Simulation summary

tetragonal Ba2GeO6Sn in P4/mmm / LDA / unit cell volume (10 atoms): 129.2 Å³
trigonal ZnS (zinc monosulfide) in P3m1 / PET-OMat-S+D3(BJ) (machine-learned potential) / unit cell volume (20 atoms): 389.2 Å³